Formula & Space group & Case & Theory & Remark & m$_{e}$* [m_e] \\
\hline
RuSrO$_{3}$ & Cmcm & - & r2SCAN meta-GGA & - & 1.30 \\
half-Heusler SnCoV & F$\bar{4}$3m & - & r2SCAN meta-GGA & - & 0.59 \\
NbScPb$_{2}$O$_{6}$ & P4/mmm & - & DFT (PBEsol) & doubtful & 0.43 \\
Mg$_{3}$BN$_{3}$ & P4/mmm & - & DFT-LDA & doubtful: the gap is so narrow that the bands may be inverted & 0.27 \\
Ag5PtCl12 & P-1 & - & r²SCAN+rVV10 & - & 5.40 \\
2H-CuYO$_{2}$ & P6$_{3}$/mmc & (0001) plane strained biaxially by -4.5%, remaining dimensions unchanged & vdW-DF-cx & - & 0.77 \\
TlCaMnBr5 & C2/c & - & r²SCAN+U+rVV10 & - & 1.50 \\
NiK$_{6}$Cl$_{8}$ & Fm$\bar{3}$m & - & r²SCAN+U+rVV10 & - & 7.70 \\
ZnLiNaSeS & Cm & - & r2SCAN meta-GGA & - & 0.20 \\
ErPN2 & P21/m & - & r2SCAN meta-GGA & - & 0.31 \\
CdZnGe2P4 & I-4 & - & r2SCAN meta-GGA & - & 0.26 \\
Ru$_{3}$LiO$_{8}$ & P2$_{1}$/c & - & r2SCAN meta-GGA & - & 7.30 \\
ordered K$_{0.5}$Li$_{0.5}$F & P4/nmm & - & r2SCAN meta-GGA & - & 0.63 \\
PbSrBa$_{2}$S$_{4}$ & P2/m & - & r2SCAN meta-GGA & doubtful & 0.49 \\
MgSbSeSI & C2/m & - & r2SCAN meta-GGA & - & 0.38 \\
VLa$_{7}$O$_{7}$Se$_{5}$ & Cmcm & - & r2SCAN meta-GGA & - & 14.00 \\
ordered PtSe$_{0.75}$S$_{1.25}$ & Pm & - & rVV10 & doubtful: the gap is so narrow that the bands may be inverted & 0.24 \\
vacancy-ordered double perovskite Tl2ZrCl6 & Fm-3m & - & r²SCAN+rVV10 & - & 2.20 \\
Rh$_{3}$Cu$_{2}$LiS$_{6}$ & R$\bar{3}$ & - & r2SCAN meta-GGA & - & 0.30 \\
ZnRb$_{4}$F$_{6}$ & R$\bar{3}$c & - & r2SCAN meta-GGA & - & 0.51 \\
BaLi$_{2}$Cs$_{2}$Br$_{6}$ & C2/m & - & r²SCAN+rVV10 & - & 0.43 \\
PbTlCsF$_{6}$ & P312 & - & r2SCAN meta-GGA & - & 7.30 \\
ordered Pb$_{2}$CdTe$_{1.5}$Se$_{1.5}$ & C2 & - & HSE06 hybrid DFT & - & 0.17 \\
Ga$_{2}$InCa$_{2}$Si$_{3}$O$_{12}$F & P2$_{1}$/m & - & r²SCAN, without spin-orbit coupling, over all directions & - & 0.46 \\